Calculated properties

Crystal & Space group & Theory & Result \\
\hline
monoclinic Ga$_5$N$_2$As$_2$Sb & Cm, No. 8 & PET-MAD-S 1.6 (machine-learned potential) & volume of the conventional unit cell 367.3 Å³; number of formula units Z 2 \\
beta-HgS & F$\bar{4}$3m, No. 216 & sX-LDA & volume of the unit cell 204.1 Å³; number of atoms in the cell 8 \\